First-principles data

crystal & space group & functional & remark & total spin moment [μB/formula unit] \\
\hline
NaTiIr₂ & Fm-3m, cubic & r2SCAN & - & 0.00 \\
Mg2BeO3 & Pnma & r2SCAN & - & 0.00 \\
Ca₆N₃IF₂ & P-3m1, trigonal & r2SCANh & - & 0.00 \\
FeSb & P63/mmc & PBE & - & 0.00 \\
Ca₂NiO₄ & Fd-3m, cubic & PBEsol+SOC & another spin order may be lower & 3.99 \\
Cu₂CoSn & Cmcm, orthorhombic & PBEsol & doubtful & 0.00 \\
HgCd₄Te₅ & I-4, tetragonal & HSE06 & - & 0.00 \\
PbBr2 & Fm-3m & r2SCAN & - & 0.00 \\
CaRuO₄ & I4₁/amd, tetragonal & HSE06 & - & 0.00 \\
perovskite YTiO₃ & Pnma, orthorhombic & r2SCAN+rVV10 & - & 1.0 \\
Zr₅TlC₄Sb & P-6m2, hexagonal & r2SCAN & - & 0.00 \\
CaPdPtSi₂ & I4mm, tetragonal & r2SCAN & - & 0.00 \\
barium disulfide & C2/c, monoclinic & r2SCAN+rVV10 & - & 0.00 \\
BaLa2O2 & P3m1 & r2SCAN & - & 0.00 \\
MgFeP₄O₁₂ & C2/c, monoclinic & r2SCAN+U & - & 0.00 \\
Gd2FeCo2 & Immm & r2SCAN & - & 10.92 \\